DFT results

Li2ThSnS4 (P2/m) was studied in r2SCAN shifted to the HSE06 gap, where its refractive index at long wavelengths equals 2.66, its electronic permittivity equals 7.10, its refractive index at 589 nm equals 2.93, its birefringence at long wavelengths equals 0.274, its birefringence at 589 nm equals 0.385 and its onset of direct absorption at 1 per μm equals 2.60 eV.

Within r2SCAN+rVV10 shifted to the HSE06 gap, PbHgBr4 (C2/m) is found to have a refractive index at long wavelengths of 2.20, an electronic permittivity of 4.85, a refractive index at 589 nm of 2.32, a birefringence at long wavelengths of 0.077, a birefringence at 589 nm of 0.082 and an onset of direct absorption at 1 per μm of 3.14 eV.

Within r2SCAN shifted to the HSE06 gap, Li2Cd3(SeO3)4 (P-1) is found to have a refractive index at long wavelengths of 1.82, an electronic permittivity of 3.30, a refractive index at 589 nm of 1.85, a birefringence at long wavelengths of 0.060, a birefringence at 589 nm of 0.064 and a Abbe number of 36.

Within r2SCAN shifted to the HSE06 gap, Ag5ScF8 (C2) is found to have a refractive index at long wavelengths of 1.73, an electronic permittivity of 2.98, a refractive index at 589 nm of 1.76, a birefringence at long wavelengths of 0.064, a birefringence at 589 nm of 0.071 and a Abbe number of 27.

Sr4(BO3)2(O2) (P-1) was studied in r2SCAN shifted to the HSE06 gap, where its refractive index at long wavelengths equals 1.66, its electronic permittivity equals 2.77, its refractive index at 589 nm equals 1.68, its birefringence at long wavelengths equals 0.084, its birefringence at 589 nm equals 0.087 and its Abbe number equals 58.

Within r2SCAN+rVV10 shifted to the HSE06 gap, Zn2(O2)F4 (C2/m) is found to have a refractive index at long wavelengths of 1.47, an electronic permittivity of 2.17, a refractive index at 589 nm of 1.48, a birefringence at long wavelengths of 0.063, a birefringence at 589 nm of 0.065 and a Abbe number of 64.

Within r2SCAN shifted to the HSE06 gap, CsAg7S4 (P4/n) is found to have a refractive index at long wavelengths of 2.68, an electronic permittivity of 7.20, a refractive index at 589 nm of 3.07, a birefringence at long wavelengths of 0.065, a birefringence at 589 nm of 0.207 and an onset of direct absorption at 1 per μm of 1.43 eV.

Bi3ScTi3O12 (Pc) was studied in r2SCAN shifted to the HSE06 gap, where its refractive index at long wavelengths equals 2.32, its electronic permittivity equals 5.39, its refractive index at 589 nm equals 2.40, its birefringence at long wavelengths equals 0.056, its birefringence at 589 nm equals 0.064 and its Abbe number equals 23.